First-principles data

r2SCAN gives HfTi₃Sb₂ in I4mm a bulk modulus B of 123 GPa. r2SCAN predicts that Np₂Se₅ in P4₂/nmc has a size of the spin moment per neptunium atom with spin-orbit interaction included of 3.26 μ_B, a size of the spin moment per selenium atom with spin-orbit interaction included of 0.10 μ_B and a total spin moment M_spin with spin–orbit coupling (SOC) of 6.42 μB per formula unit. r2SCAN gives Ca₃CuAl₃Si₂ in P6̄2m a density of states at the Fermi energy of 0.22 per eV per atom. PBE0 gives N on O's site next to Sb on Sn's site in rutile SnO2 in P42/mnm (remark: N_O–Sb_Sn(+6) may not be converged; the host may rearrange around N_O–Sb_Sn(+6); N_O(+5) can rearrange into a lower defect; N_O(+5) may not be converged; the host may rearrange around N_O(+5)) a pairing energy (positive means attraction) for (N(O)–Sb(Sn))[6+] formed from N(O)[5+] + Sb(Sn)[+] of -0.68 eV. r2SCAN predicts that La₄YN₄ in C2/m has an elastic constant C44 of 53.3 GPa, an elastic constant C55 of 55.0 GPa, an elastic constant C66 of 53.4 GPa, an elastic constant C15 of 2.8 GPa, an elastic constant C25 of -0.3 GPa and an elastic constant C35 of 2.9 GPa. r²SCAN + spin-orbit coupling predicts that Sc₂Se₂S in C2/m has a spin-orbit split-off energy of 0.35 eV, a SOC-induced valence-band spin splitting of 0.00 meV, an α (VB spin splitting) of 0.00 eV Å, a CB spin splitting of 0.00 meV and a spin-splitting parameter α of the conduction band of 0.00 eV Å. r²SCAN+rVV10 gives the (011̄) CsW₂(NO₂)F₁₄ surface in P1̄ (remark: perhaps lowered by a distortion) a surface energy γ of 0.18 J/m^2. r²SCAN with HSE06 band edges gives O at the As position in BeSnAsP in I2₁2₁2₁ a full width at half maximum of the emission band at room temperature for electron capture at charge 0 of 0.35 eV.